First-principles data

HSE06+BSE run on pretulite (ScPO4) finished: ground-state direct-exciton binding energy = 1.090 eV, energy of the first bright exciton = 5.839 eV, BSE refractive index at 589 nm = 1.941
HSE06+BSE run on ilmenite-type NaNbO3, +2% biaxial strain parallel to (0001), zero out-of-plane strain finished: ground-state direct-exciton binding energy = 1.287 eV, energy of the first bright exciton = 4.379 eV, BSE refractive index at 589 nm = 2.118